DFT results

BiSiF7 in P2_1, no. 4 | r2SCAN | largest longitudinal piezoelectric stress constant: 0.66 C m⁻² | largest longitudinal piezoelectric charge coefficient: 10.2 pC/N | maximum piezoelectric strain constant in shear: 9.4 pC/N | absolute value of the hydrostatic piezoelectric charge coefficient: 9.4 pC/N | highest longitudinal piezoelectric coefficient g: 100 mV m/N | largest electromechanical coupling k_t²: 6.1 %
Zn2GaO2N in Cmc21 | r2SCAN | largest longitudinal piezoelectric stress constant: 0.92 C m⁻² | largest longitudinal piezoelectric charge coefficient: 5.6 pC/N | maximum piezoelectric strain constant in shear: 8.9 pC/N | absolute value of the hydrostatic piezoelectric charge coefficient: 0.9 pC/N | highest longitudinal piezoelectric coefficient g: 54.8 mV m/N | largest electromechanical coupling k_t²: 3.1 %
Nb2NiRuSn2 in I-42d, no. 122 | r2SCAN | largest longitudinal piezoelectric stress constant: 1.31 C m⁻² | largest longitudinal piezoelectric charge coefficient: 9.3 pC/N | maximum piezoelectric strain constant in shear: 16.5 pC/N | absolute value of the hydrostatic piezoelectric charge coefficient: 0.0 pC/N | highest longitudinal piezoelectric coefficient g: 28.1 mV m/N | largest electromechanical coupling k_t²: 2.1 %
In2(BF4)F in Cm | r2SCAN+rVV10 and r2SCAN | largest longitudinal piezoelectric stress constant: 0.41 C m⁻² | absolute value of the hydrostatic piezoelectric charge coefficient: 8.6 pC/N | highest longitudinal piezoelectric coefficient g: 150 mV m/N | largest electromechanical coupling k_t²: 3.5 % | largest thin-film piezoelectric coefficient e31,f: 0.53 C m⁻² | maximum energy harvesting figure of merit: 1.7 GPa
La3NiGaS7 in P6_3, no. 173 | r2SCAN and HSE06 | largest longitudinal piezoelectric stress constant: 1.59 C m⁻² | largest longitudinal piezoelectric charge coefficient: 60.2 pC/N | maximum piezoelectric strain constant in shear: 64.0 pC/N | absolute value of the hydrostatic piezoelectric charge coefficient: 15.7 pC/N | highest longitudinal piezoelectric coefficient g: 227 mV m/N | largest electromechanical coupling k_t²: 20.1 %
La4Zr3O12 in P1, no. 1 | r2SCAN | largest longitudinal piezoelectric stress constant: 3.50 C m⁻² | highest longitudinal piezoelectric coefficient g: 152 mV m/N | largest electromechanical coupling k_t²: 31.0 % | largest thin-film piezoelectric coefficient e31,f: 3.86 C m⁻²
NiMnV4O12 in C2, no. 5 | r2SCAN+U and HSE06 | largest longitudinal piezoelectric stress constant: 0.12 C m⁻² | largest longitudinal piezoelectric charge coefficient: 1.7 pC/N | maximum piezoelectric strain constant in shear: 3.2 pC/N | absolute value of the hydrostatic piezoelectric charge coefficient: 0.3 pC/N | highest longitudinal piezoelectric coefficient g: 20.2 mV m/N | largest electromechanical coupling k_t²: 0.2 %
Tb3Au3Sb4 in I-43d, no. 220 | r2SCAN | largest longitudinal piezoelectric stress constant: 1.00 C m⁻² | largest longitudinal piezoelectric charge coefficient: 11.1 pC/N | maximum piezoelectric strain constant in shear: 19.3 pC/N | absolute value of the hydrostatic piezoelectric charge coefficient: 0.0 pC/N | highest longitudinal piezoelectric coefficient g: 38.9 mV m/N | largest electromechanical coupling k_t²: 2.5 %
SrBiO3 in R3 | r2SCAN | largest longitudinal piezoelectric stress constant: 1.11 C m⁻² | largest longitudinal piezoelectric charge coefficient: 17.3 pC/N | maximum piezoelectric strain constant in shear: 35.0 pC/N | absolute value of the hydrostatic piezoelectric charge coefficient: 5.2 pC/N | highest longitudinal piezoelectric coefficient g: 61.1 mV m/N | largest electromechanical coupling k_t²: 3.0 %
CaZnO2 in Pna21 | r2SCAN | largest longitudinal piezoelectric stress constant: 2.25 C m⁻² | largest longitudinal piezoelectric charge coefficient: 248 pC/N | maximum piezoelectric strain constant in shear: 303 pC/N | absolute value of the hydrostatic piezoelectric charge coefficient: 69.3 pC/N | highest longitudinal piezoelectric coefficient g: 313 mV m/N | largest electromechanical coupling k_t²: 39.5 %
Li2MnSnS4 in Pna21 | r2SCAN and HSE06 | largest longitudinal piezoelectric stress constant: 0.32 C m⁻² | largest longitudinal piezoelectric charge coefficient: 7.2 pC/N | maximum piezoelectric strain constant in shear: 10.6 pC/N | absolute value of the hydrostatic piezoelectric charge coefficient: 0.5 pC/N | highest longitudinal piezoelectric coefficient g: 106 mV m/N | largest electromechanical coupling k_t²: 2.1 %
La2SeSF2 in P4mm, no. 99 | r2SCAN | largest longitudinal piezoelectric stress constant: 0.50 C m⁻² | largest longitudinal piezoelectric charge coefficient: 7.6 pC/N | maximum piezoelectric strain constant in shear: 9.6 pC/N | absolute value of the hydrostatic piezoelectric charge coefficient: 1.4 pC/N | highest longitudinal piezoelectric coefficient g: 49.1 mV m/N | largest electromechanical coupling k_t²: 1.3 %
yttrium orthoscandate in P6_3cm, no. 185 | r2SCAN | largest longitudinal piezoelectric stress constant: 0.38 C m⁻² | largest longitudinal piezoelectric charge coefficient: 1.5 pC/N | maximum piezoelectric strain constant in shear: 1.3 pC/N | absolute value of the hydrostatic piezoelectric charge coefficient: 1.1 pC/N | highest longitudinal piezoelectric coefficient g: 8.7 mV m/N | largest electromechanical coupling k_t²: 0.3 %